Computed values

crystal	symmetry	case	functional	result
YNi2Si2	#139	+2% biaxial strain in (110), no Poisson relaxation	DFT-PBEsol	lowest Γ-point phonon frequency excluding acoustic modes (imaginary reported as negative) 127.2 1/cm
CsAlSbH	#160	-	PET-MAD-S 1.6 (machine-learned potential)	lowest Γ-point phonon frequency excluding acoustic modes (imaginary reported as negative) 64.81 1/cm
CsCl-type CoSi	#221	uniaxial [001] strain of +1%	HSE12s	lowest Γ-point phonon frequency excluding acoustic modes (imaginary reported as negative) 271.9 1/cm
MgZr2Rh	#99	under 3 GPa pressure	DFT-r2SCAN	lowest Γ-point phonon frequency excluding acoustic modes (imaginary reported as negative) 131.1 1/cm
PdNiGe	#129	+1.5% (110) biaxial strain	DFT-r2SCAN	lowest Γ-point phonon frequency excluding acoustic modes (imaginary reported as negative) 91.12 1/cm
ordered CdS0.25Se0.75	#31	under 4.5 GPa pressure	DFT-r2SCAN	lowest Γ-point phonon frequency excluding acoustic modes (imaginary reported as negative) 23.38 1/cm
TiV3C2P2	#156	-	DFT-PBEsol	lowest Γ-point phonon frequency excluding acoustic modes (imaginary reported as negative) 169.6 1/cm
Ni2Sn	Fd-3m	-	DFT-HSE06	lowest Γ-point phonon frequency excluding acoustic modes (imaginary reported as negative) -42.19 1/cm
LaZn4Ag2	I4/mmm	-	DFT-PBEsol	lowest Γ-point phonon frequency excluding acoustic modes (imaginary reported as negative) 53.85 1/cm; ρ_ph(300 K) in the ab plane 21.77 μΩ-cm; phonon-limited electrical resistivity ρ_c at 300 K 14.78 μΩ-cm; electron-phonon coupling constant λ 0.384; electron MFP at 300 K 8.972 nm
ordered Ga0.4Al0.6P0.4Sb0.6	#160	under 6 GPa pressure	DFT-HSE06	lowest Γ-point phonon frequency excluding acoustic modes (imaginary reported as negative) 36.06 1/cm
ScGa2AlN4	Pmm2	-	SevenNet-l3i5 (machine-learned potential)	lowest Γ-point phonon frequency excluding acoustic modes (imaginary reported as negative) 130.9 1/cm
ordered Mg0.75Zn0.25O	#65	under 6 GPa pressure	DFT-PBEsol	lowest Γ-point phonon frequency excluding acoustic modes (imaginary reported as negative) 165.6 1/cm; mean phonon thermal conductivity κ_ph at a temperature of 300 K 24.45 W m⁻¹ K⁻¹; average lattice thermal conductivity of the isotopically pure crystal at 300 K 25.69 W m⁻¹ K⁻¹
Mn2Fe2Ni	I4mm	+1% uniaxial strain along [001], other dimensions held	MEAM (force field)	lowest Γ-point phonon frequency excluding acoustic modes (imaginary reported as negative) 91.03 1/cm
Ni3Si	Pm-3m	-1% uniaxial strain along [110]	DFT-HSE06	lowest Γ-point phonon frequency excluding acoustic modes (imaginary reported as negative) 204.8 1/cm
C12H12S4	#14	-	r2SCAN+D3(BJ)	lowest Γ-point phonon frequency excluding acoustic modes (imaginary reported as negative) 18.83 1/cm
Pd3Ge	#221	-	PET-MAD-S 1.6 (machine-learned potential)	lowest Γ-point phonon frequency excluding acoustic modes (imaginary reported as negative) 98.30 1/cm
Zr2N2Se	#194	under 12 GPa pressure	HISS	lowest Γ-point phonon frequency excluding acoustic modes (imaginary reported as negative) 88.01 1/cm
ZrPtAl	P-62m	-	DFT-PBEsol	lowest Γ-point phonon frequency excluding acoustic modes (imaginary reported as negative) 98.66 1/cm
CsFeF6	#166	using the FrFeF6 cell parameters	DFT-HSE06	lowest Γ-point phonon frequency excluding acoustic modes (imaginary reported as negative) 16.52 1/cm
Ag2GeTe2S	#36	-	DFT (LDA)	lowest Γ-point phonon frequency excluding acoustic modes (imaginary reported as negative) 27.25 1/cm
TlNbO4	#30	-	DFT-PBEsol	lowest Γ-point phonon frequency excluding acoustic modes (imaginary reported as negative) 84.63 1/cm; average electronic part of the relative permittivity 6.476; polarization-averaged long-wavelength refractive index 2.545
LaNi4Zn	#65	-	DFT-r2SCAN	lowest Γ-point phonon frequency excluding acoustic modes (imaginary reported as negative) 88.26 1/cm
Ti6CO2	P-31m	-	DFT-PBEsol	lowest Γ-point phonon frequency excluding acoustic modes (imaginary reported as negative) 167.9 1/cm
ordered CdS0.75Te0.25	#38	-	DFT-r2SCAN	lowest Γ-point phonon frequency excluding acoustic modes (imaginary reported as negative) 30.18 1/cm